Task: estimate the r2SCAN meta-GGA result for PtZn4 (P213).
Answer: ΔHf -0.33 eV/atom

Q: What does r2SCAN shifted to the HSE06 gap give for AgAsO3 (C2/m, #12)?
A: The calculated onset–gap separation (E_onset − E_gap) is 0.80 eV, the direct optical absorption onset E_onset at 10 μm⁻¹ is 4.61 eV, the direct absorption coefficient at 589 nm is 0.52 per μm and the η_max of an ideal 0.5 μm thick solar cell (direct transitions only) is 11.6 %.

Q: What does r2SCAN+SOC give for LaCuMg2S4 (Cmcm)?
A: The intrinsic conductivity normalised by the relaxation time τ at 900 K is 0.00059 ×10¹⁸ per Ω m s.

Task: estimate the r2SCAN meta-GGA result for Hf3SnO8 (Cmmm, #65).
Answer: magnetic moment 0.00 μB/atom

Q: What does r2SCAN meta-GGA give for a (001)-oriented surface of LiAg7Ta4Nb4O24 (I4mm, #107)?
A: The E_surf is 0.78 J m-2.

Task: estimate the HSE06+SOC result for the In0.625Al0.25Ga0.125As/In0.125Ga0.875As0.125Sb0.875 heterojunction on InP(001).
Answer: CBO (second layer − the first layer) 0.528 eV, VBO (first layer − the second layer) -0.935 eV, calculated band gap Eg of the first layer 0.924 eV and calculated band gap Eg of the second layer 0.517 eV

Q: What does HSE06+D3, Reuss's bound, as under hydrostatic pressure give for PbFeO(BO3) (Pnma)?
A: The bulk elastic modulus is 66 GPa.

Task: estimate the r2SCAN meta-GGA result for TaMo6 (I4/mmm, #139).
Answer: ratio of absorption cross-section to particle volume for a small sphere suspended in water at wavelengths of 400 to 700 nm 9.6 μm²/μm³ and ratio of absorption cross-section to particle volume for a small sphere suspended in water at wavelengths of 700 to 1350 nm 3.8 μm²/μm³

Task: estimate the r2SCAN meta-GGA result for PrRu4B4 (I41/acd, #142).
Answer: bulk elastic modulus 249 GPa

Q: What does r2SCAN meta-GGA give for a random alloy of CuAgO (Pn-3m) (remark: The cell didn't keep the structure that is given, since it was strained by 7%, so its values are those of a distorted form)?
A: The alloy mixing energy E_mix is -14.9 meV atom⁻¹, the solid-solution interaction parameter W is -0.089 eV per shared site, the volumetric mass density is 6.84 g/cm³ and the V/V_Vegard − 1 is 0.6 %.

Task: estimate the r2SCAN meta-GGA result for ZnGeTeO6 (P312).
Answer: most intense Raman peak 710 1/cm, area percentage of the strongest Raman peak 83, scattering efficiency of the most intense Raman band 530 ×10⁻⁹ per cm per sr, Raman efficiency summed over all modes 630 ×10⁻⁹ per cm per sr and average high-frequency dielectric constant ε∞ 3.90

Task: estimate the r2SCAN meta-GGA result for LaYCo (Cm, #8).
Answer: magnetic moment 0.00 μB/atom

Task: estimate the r2SCAN meta-GGA result for RhNb3S6 (P-1, #2).
Answer: DOS at EF 0.25 per eV per atom

Q: What does r2SCAN shifted to the HSE06 gap give for LiVRuSi (F-43m, #216)?
A: The direct absorption coefficient at 589 nm is 93 per μm and the η_max of an ideal 0.5 μm thick solar cell (direct transitions only) is 18.7 %.

Q: What does r2SCAN shifted to the HSE06 gap+SOC give for LiBa2NpO6 (C2/m, #12)?
A: The calculated onset–gap separation (E_onset − E_gap) is 0.03 eV, the direct optical absorption onset E_onset at 10 μm⁻¹ is 4.30 eV, the direct absorption coefficient at 589 nm is 0.00 per μm and the η_max of an ideal 0.5 μm thick solar cell (direct transitions only) is 7.4 %.

Task: estimate the DFT-LDA result for neutral V_Al in InGaAlN3 (P3m1, #156) (24-atom cell, from the pure elements) (remark: doubtful: it includes the strain energy of another functional's geometry).
Answer: defect formation enthalpy ΔHf 8.97 eV